At the r2SCAN level, SmCuCd (P-62m) shows a shear modulus μ of 27.5 GPa, a Young's modulus of 73.5 GPa, a Poisson's ratio ν of 0.34, a theoretical density of 8.41 g/cm3, a bulk modulus of 74.3 GPa and a universal anisotropy index A^U of 0.79.
According to r2SCAN+rVV10, Y2MgTe4 (C2/m) (at 600 K) has a κL along a of 0.96 W/(m·K), a lattice thermal conductivity along the b axis of 1.4 W/(m·K) and a lattice part of the thermal conductivity along c of 1.1 W/(m·K).